Computed values

r²SCAN+rVV10 predicts that stannite-type Cu$_2$ZnSiTe$_4$ has a shear modulus of 28.0 GPa, a Young's modulus of 72.6 GPa, a Poisson ratio of 0.30, a density of 5.80 g/cm³, a hydrostatic bulk modulus of 59.8 GPa and a universal anisotropy index of 0.72. When it is measured, the density is 5.77 g/cm³ (stannite, 300 K, X-ray).
r2SCAN predicts that CuSbSe (space group Pmn21) has a shear modulus of 22 GPa and a Young's modulus of 60 GPa.